Simulation summary

1. TlTaOI4 (space group C2): r²SCAN+rVV10 energy above the hull (EAH) 0.0 meV/atom, atomization energy per atom 3.88 eV atom⁻¹, crystal density 6.75 g/cc, formation energy with SOC -1.080 eV atom⁻¹
2. Ir5ZnGa4 (space group P4/mmm): DFT-r2SCAN volume-normalised absorption cross-section of a small spherical particle in water over 400–700 nm 15 μm²/μm³, volume-normalised absorption cross-section of a small spherical particle in water over 700–1350 nm 6.5 μm²/μm³
3. SrRh12Si6 (space group R-3m): DFT-r2SCAN unscreened Drude ħω_p 3.19 eV, lowest plasmon frequency 19.32 eV, solar energy absorption of an opaque layer 44 %, luminous transmittance of a 10 nm thick film 27 %, hyperbolic bandwidth 0.00 eV, interband ε_2 averaged over 800–2500 nm 36
4. InMo4Se8 (space group F-43m): DFT-r2SCAN energy above the hull (EAH) 36 meV/atom, atomization energy per atom 4.15 eV atom⁻¹, crystal density 6.69 g/cc